| Formula | Space group | Functional | Result |
|---|---|---|---|
| C12H10BiI3N2 | P-1 | r2SCAN+rVV10 | elastic constant (C11) 52.3 GPa; elastic constant (C12) 36.4 GPa; elastic constant (C13) 5.7 GPa; elastic constant (C22) 35.6 GPa; elastic constant (C23) 5.7 GPa; elastic constant (C33) 15.6 GPa |
| MnSb3(PO4)6 | P1 | r2SCAN+U | elastic constant (C11) 128 GPa; elastic constant (C12) 29.3 GPa; elastic constant (C13) 53.4 GPa; elastic constant (C22) 128 GPa; elastic constant (C23) 54.8 GPa; elastic constant (C33) 119 GPa |
| Rh5TiP | #123 | r2SCAN meta-GGA | elastic constant (C11) 375 GPa; elastic constant (C12) 191 GPa; elastic constant (C13) 180 GPa; elastic constant (C33) 378 GPa; elastic constant (C44) 115 GPa; elastic constant (C66) 180 GPa |
| CrYS3 | #62 | r2SCAN meta-GGA | elastic constant (C11) 102 GPa; elastic constant (C12) 58.1 GPa; elastic constant (C13) 82.4 GPa; elastic constant (C22) 189 GPa; elastic constant (C23) 52.5 GPa; elastic constant (C33) 181 GPa |
| ZnBiO2F | #11 | r2SCAN+rVV10 | elastic constant (C46) -1.0 GPa |
| Ag2PtSc8 | #12 | r2SCAN meta-GGA | elastic constant (C11) 122 GPa; elastic constant (C12) 45.3 GPa; elastic constant (C13) 57.9 GPa; elastic constant (C22) 130 GPa; elastic constant (C23) 53.7 GPa; elastic constant (C33) 131 GPa |
| AuCuCa3 | #12 | r2SCAN meta-GGA | elastic constant (C11) 49.1 GPa; elastic constant (C12) 30.2 GPa; elastic constant (C13) 18.6 GPa; elastic constant (C22) 50.4 GPa; elastic constant (C23) 32.6 GPa; elastic constant (C33) 54.9 GPa |
| Mg2As2O5 | #2 | r2SCAN meta-GGA | elastic constant (C11) 152 GPa; elastic constant (C12) 31.5 GPa; elastic constant (C13) 46.1 GPa; elastic constant (C22) 77.3 GPa; elastic constant (C23) 35.4 GPa; elastic constant (C33) 103 GPa |
| Ni3Nb3C | #227 | r2SCAN meta-GGA | elastic constant (C11) 378 GPa; elastic constant (C12) 140 GPa; elastic constant (C44) 105 GPa |
| Ni8N | #225 | r2SCAN meta-GGA | elastic constant (C11) 294 GPa; elastic constant (C12) 184 GPa; elastic constant (C44) 79.0 GPa |
| CuSn(SO4)2 | P-1 | r2SCAN meta-GGA | elastic constant (C11) 160 GPa; elastic constant (C12) 54.1 GPa; elastic constant (C13) 50.2 GPa; elastic constant (C22) 94.8 GPa; elastic constant (C23) 42.5 GPa; elastic constant (C33) 76.4 GPa |
| Mg23Ce6Ge | #225 | r2SCAN meta-GGA | elastic constant (C11) 57.6 GPa; elastic constant (C12) 29.7 GPa; elastic constant (C44) 30.4 GPa |
| Zn3IrSc3Ge2 | #189 | r2SCAN meta-GGA | elastic constant (C11) 171 GPa; elastic constant (C12) 57.7 GPa; elastic constant (C13) 88.0 GPa; elastic constant (C33) 165 GPa; elastic constant (C44) 72.1 GPa |
| Sn2RhCa | #63 | r2SCAN meta-GGA | elastic constant (C44) 44.2 GPa; elastic constant (C55) 67.8 GPa; elastic constant (C66) 34.9 GPa |
| Al3Ni2Y | #191 | r2SCAN meta-GGA | elastic constant (C11) 215 GPa; elastic constant (C12) 75.4 GPa; elastic constant (C13) 68.2 GPa; elastic constant (C33) 258 GPa; elastic constant (C44) 83.1 GPa |
| C14H10O2 | #2 | r2SCAN+rVV10 | elastic constant (C44) 10.2 GPa; elastic constant (C55) 5.9 GPa; elastic constant (C66) 2.4 GPa; elastic constant (C14) 2.5 GPa; elastic constant (C15) -2.6 GPa; elastic constant (C16) -0.6 GPa |
| plutonium(III) oxysulfide | #164 | r2SCAN meta-GGA | elastic constant (C11) 162 GPa; elastic constant (C12) 84.3 GPa; elastic constant (C13) 67.5 GPa; elastic constant (C33) 174 GPa; elastic constant (C44) 69.0 GPa; elastic constant (C14) -4.4 GPa |
| InGaSb2 | I-42d | r2SCAN+rVV10 | elastic constant (C11) 76.4 GPa; elastic constant (C12) 37.9 GPa; elastic constant (C13) 37.9 GPa; elastic constant (C33) 74.8 GPa; elastic constant (C44) 36.0 GPa; elastic constant (C66) 36.1 GPa |
| C36H16N4O2 | #2 | r2SCAN+rVV10 | elastic constant (C44) 9.4 GPa; elastic constant (C55) 12.2 GPa; elastic constant (C66) 6.2 GPa; elastic constant (C14) -6.6 GPa; elastic constant (C15) -6.7 GPa; elastic constant (C16) 2.8 GPa |
| Pt2Ir2La3Ge4 | #71 | r2SCAN meta-GGA | elastic constant (C44) 49.4 GPa; elastic constant (C55) 48.1 GPa; elastic constant (C66) 62.4 GPa |
| Al3AgPd4La2 | #115 | r2SCAN meta-GGA | elastic constant (C11) 125 GPa; elastic constant (C12) 75.6 GPa; elastic constant (C13) 97.4 GPa; elastic constant (C33) 125 GPa; elastic constant (C44) 27.3 GPa; elastic constant (C66) 11.7 GPa |
| AlInLi2Te4 | #82 | r2SCAN+rVV10 | elastic constant (C11) 40.2 GPa; elastic constant (C12) 20.9 GPa; elastic constant (C13) 26.0 GPa; elastic constant (C33) 41.7 GPa; elastic constant (C44) 19.1 GPa; elastic constant (C66) 14.8 GPa |
| cotunnite-type calcium dihydride | #62 | r2SCAN meta-GGA | elastic constant (C44) 29.3 GPa; elastic constant (C55) 38.6 GPa; elastic constant (C66) 35.9 GPa |
| GaTaO4 | Cmmm | r2SCAN meta-GGA | elastic constant (C44) 113 GPa; elastic constant (C55) 102 GPa; elastic constant (C66) 47.9 GPa |